Simulation summary

Formula  Symmetry  Case  Method  Adsorption energy of the undissociated H2O molecule with the r²SCAN meta-GGA [eV]
A15 triniobium tin  #223  (110) face  r2SCAN  -1.13